Calculated properties

With r2SCAN, we obtain for Ca₃La₂Ag₃SbF₁₈ (P3) a cell volume (27 atoms) of 368.0 Å³.
With r2SCAN, we obtain for α-MoGe₂ a cell volume of 188.5 Å³ and a number of formula units Z of 4.